Simulation summary

- LiSc2I6 (P-1): hybrid DFT (HSE06) magnitude of the largest Sc magnetic moment within atomic spheres 0.34 μB
- V5Mg8O16 (P1): hybrid DFT (HSE06) magnitude of the largest V magnetic moment within atomic spheres 1.51 μB
- CoPdF6 (R-3): hybrid DFT (HSE06) magnitude of the largest Co magnetic moment within atomic spheres 2.65 μB
- Ba3SbO6 (P21/c): hybrid DFT (HSE06) magnitude of the largest O magnetic moment within atomic spheres 0.25 μB
- Sr3VO6 (Cmc21): hybrid DFT (HSE06) magnitude of the largest O magnetic moment within atomic spheres 0.48 μB
- TaPdF6 (C2/m): hybrid DFT (HSE06) magnitude of the largest Pd magnetic moment within atomic spheres 0.83 μB
- CoRe2O8·4H2O (P-1): hybrid DFT (HSE06) magnitude of the largest Co magnetic moment within atomic spheres 2.64 μB
- MnAg2RbBr6 (P1): hybrid DFT (HSE06) magnitude of the largest Mn magnetic moment within atomic spheres 4.48 μB, magnitude of the largest Ag magnetic moment within atomic spheres 0.17 μB, magnitude of the largest Br magnetic moment within atomic spheres 0.12 μB